formula  symmetry  method  remark  K/G  longitudinal wave velocity [km s⁻¹]  shear wave velocity [km s⁻¹]  mean sound speed [km s⁻¹]  T_Debye [K]  minimum phonon thermal conductivity [W m-1 K-1]
La₃Pd₂Si₂N₃  I4/mmm  r²SCAN  metallic, and in good metals electrons carry most of the heat  2.20  5.62  2.99  3.34  385  0.97
InB₃O₆  Ibam  r²SCAN  -  2.66  7.45  3.73  4.18  593  1.9
Cs₇O  P-6m2  r²SCAN  metallic, and in good metals electrons carry most of the heat  2.49  1.21  0.62  0.69  45  0.07
SrIrGeSi₂  I4mm  r²SCAN  metallic, and in good metals electrons carry most of the heat  2.10  4.93  2.66  2.97  333  0.81
Sc3NiIr2  P-3m1  r²SCAN  metallic, and in good metals electrons carry most of the heat  2.72  4.84  2.40  2.70  317  0.83
NiGeF₆  P-31c  r2SCAN+U  -  1.36  5.11  3.11  3.43  458  1.3
RuIrPdPt  P4mm  r²SCAN  metallic, and in good metals electrons carry most of the heat  2.03  5.21  2.84  3.17  387  1.0
Cu₃VTe₂Se₂  Cmm2  r²SCAN  -  1.66  3.42  1.98  2.20  227  0.50
Ni₅Pd  Pmmn  r²SCAN  metallic, and in good metals electrons carry most of the heat  2.26  5.82  3.07  3.43  455  1.3
TiAgAuIn  I-4m2  r²SCAN  metallic, and in good metals electrons carry most of the heat  3.88  3.85  1.69  1.91  216  0.58
Hf₂TaFe₃  P4/mmm  r²SCAN  metallic, and in good metals electrons carry most of the heat  2.21  4.66  2.48  2.77  334  0.88
YNiGa₂Al₂  Cmcm  r²SCAN  metallic, and in good metals electrons carry most of the heat  1.62  5.62  3.27  3.63  420  1.0